Calculated properties

Sr4In2Ga in R-3m | PET-MAD-S 1.6 (machine-learned potential) | unit-cell volume (hexagonal axes, 21 atoms): 770.3 Å³ | volume per atom: 36.68 Å³
In$_{3}$Mg$_{13}$ in P$\bar{6}$m2 | DFT-r2SCAN | unit-cell volume: 357.4 Å³ | number of formula units Z: 1 | volume per atom: 22.34 Å³
VMn$_{2}$O$_{5}$ in C2/c | DFT-HSE06 | unit-cell volume (Z = 4): 390.4 Å³ | volume per atom: 12.20 Å³
orthorhombic perovskite VScO$_{3}$ | r2SCAN+U | unit-cell volume (20 atoms): 206.6 Å³ | volume per atom: 10.33 Å³